Simulation summary

- lanthanum iron phosphide (LaFe₅P₃) (Pnma): r²SCAN conventional cell volume 511.9 Å³, number of formula units Z 4
- PtPdAgMg (Pmmm): vdW-DF2 cell volume V 70.83 Å³, number of formula units Z 1